Computed values

Compound & Symmetry & Theory & Unit cell volume [Å³] & Number of formula units Z & Volume per atom [Å³] \\
\hline
GaCl3 & C2/m & revTPSS & 700.2 & 4 & 43.76 \\